r²SCAN+rVV10 run on Ba₂YTaS₆ [Fm3̄m] finished: E_form = -2.00 eV atom⁻¹
r2SCAN run on MgTa₂S₆ [C2/m] finished: E_form = -1.05 eV atom⁻¹
r2SCAN run on Pd13B2 [P-1] finished: E_form = -0.17 eV atom⁻¹
r2SCAN run on Ta₃RuCN₃ [Pm] finished: E_form = -0.75 eV atom⁻¹
r²SCAN+rVV10 run on Y₃SbTe₂ [C2/m] finished: E_form = -1.54 eV atom⁻¹
r2SCAN run on Ba₄Sr₂Ca₅ [Pbam] finished: E_form = 0.02 eV atom⁻¹
r²SCAN+D4 run on C₅H₈NO₃PTe [P2₁/c] (remark: doubtful: it includes the strain energy of another functional's geometry) finished: E_form = -0.54 eV atom⁻¹
r2SCAN run on Ca2IrGa3 [P63/mmc] finished: E_form = -0.69 eV atom⁻¹